Within SevenNet-0 (machine-learned potential), BaSrZr2Se6 (P-6m2) is found to have a cell volume of 286.5 Å³ and a number of formula units Z of 1.

Mg2Hg2S3Se (P3m1) was studied in SevenNet-l3i5 (machine-learned potential), where its cell volume (8 atoms) equals 207.9 Å³ and its volume per atom equals 25.99 Å³.

Y3VO6 (R-3) was studied in r2SCAN+U+rVV10, where its cell volume (hexagonal axes) equals 809.4 Å³ and its number of formula units Z equals 6.

Within DFT-r2SCAN, Y19Ir4In17 (P4/m) is found to have a cell volume of 1012 Å³ and a number of atoms in the cell of 40.

Within DFT-r2SCAN, Ta2Ru3Zn (P4/mmm) is found to have a cell volume (Z = 1) of 90.06 Å³.

Ag2SnTiTe4 (Fmm2) was studied in r2SCAN+D3(BJ), where its cell volume equals 1047 Å³ and its number of atoms in the cell equals 32.

Within DFT-HSE06, Cu2InGaSe4 (I-4) is found to have a cell volume of 376.2 Å³, a number of atoms in the cell of 16 and a volume per atom of 23.51 Å³.

Within DFT-HSE06, NbVPd8 (Cmmm) is found to have a cell volume of 298.7 Å³, a number of atoms in the cell of 20 and a volume per atom of 14.94 Å³.

Y3S2 (R-3m) was studied in DFT-r2SCAN, where its cell volume (hexagonal axes) equals 364.2 Å³ and its number of formula units Z equals 3.

LiRe2Al (F-43m) was studied in DFT-r2SCAN, where its cell volume (Z = 4) equals 218.1 Å³.

barium zirconate (BaZrO3) (P6_3/mmc) was studied in DFT-HSE06, where its cell volume equals 460.4 Å³ and its number of formula units Z equals 6.

Within DFT-r2SCAN, Tb7Cu3Te12 (P1) is found to have a cell volume (22 atoms) of 688.6 Å³.